First-principles data

[HSE06] tetragonal LaAu2Cu2 (space group I4/mmm): unit cell volume = 201.8 Å³, number of atoms in the cell = 10
[r²SCAN+rVV10] tetragonal RbBaBiBr2 (space group P4/nmm): unit cell volume = 363.7 Å³, number of formula units Z = 2
[MACE-MPA-0 (machine-learned potential)] BaMgBi2 (space group P4/nmm): unit cell volume = 282.9 Å³, number of formula units Z = 2
[GFN1-xTB (tight binding)] tetragonal Al2PAs (space group P-4m2): unit cell volume = 85.81 Å³, number of formula units Z = 1
[SevenNet-0 (machine-learned potential)] orthorhombic In3Al2AsSb4 (space group Imm2): unit cell volume = 647.3 Å³, number of formula units Z = 2, volume per atom = 32.37 Å³
[PBEsol] orthorhombic Nb5V2C3N4 (space group Imm2): unit cell volume = 285.1 Å³, number of formula units Z = 2
[r²SCAN+rVV10] Li2PbThTe4 (space group P2/m): unit cell volume (8 atoms) = 244.2 Å³
[SOGGA] rhombohedral La2Co (space group R-3m): unit cell volume (hexagonal axes, Z = 3) = 241.0 Å³